First-principles data

[r2SCAN+D3(BJ)] Ga2S2Te in I41md: average high-frequency dielectric constant = 5.832, polarization-averaged long-wavelength refractive index = 2.415, signed birefringence (nε − nω) = -0.082
[DFT-r2SCAN] Ta3Mo2Fe in P4/mmm: C11 = 376 GPa, C12 = 145 GPa, C13 = 148 GPa, C33 = 392 GPa, C44 = 62.1 GPa, C66 = 71.7 GPa
[DFT-r2SCAN] NbV2B4 in Immm, (011) surface, ending in half a plane of Nb over V: surface energy σ = 4.0 J/m2
[r2SCAN+rVV10] KLaPaS4 in Imma: magnetization = 0.053 T